Calculated properties

r2SCAN+U predicts that PbCoSe₂O₆ [Pna2₁, #33] has a net magnetic moment of 0.0 μB/atom. r2SCAN+rVV10 gives PdPaF6 [P-1] a net magnetic moment of 0.1 μB/atom. DFT-HSE06 gives the (100) facet of IrBa₃O₇ [P4/mbm, #127] (t_film = 7.8 Å) a net magnetic moment of 0.1 μB/atom. DFT-r2SCAN gives Cr₅MgS₈ [I4̄m2, #119] a net magnetic moment of 1.1 μB/atom. DFT-r2SCAN gives Nb₂ZrC₃ [P3̄m1, #164] a net magnetic moment of 0.0 μB/atom. DFT-r2SCAN gives CuCo₂Nb [P4/mmm, #123] a net magnetic moment of 0.0 μB/atom. DFT-r2SCAN gives manganese (Mn) [R3c, #161] a net magnetic moment of 0.0 μB/atom. DFT-r2SCAN predicts that CoRh4 [R-3m] has a net magnetic moment of 0.5 μB/atom. r2SCAN+U predicts that PuLiCs₂Br₆ [P3̄m1, #164] has a net magnetic moment of 0.5 μB/atom. DFT-PBEsol predicts that Sc3HfO [Pm-3m] has a net magnetic moment of 0.0 μB/atom. DFT-r2SCAN predicts that AlNi₂Si [Fm3̄m, #225] has a net magnetic moment of 0.0 μB/atom. r2SCAN+rVV10 predicts that GaBaGe₂As₃ [Pnma, #62] has a net magnetic moment of 0.0 μB/atom.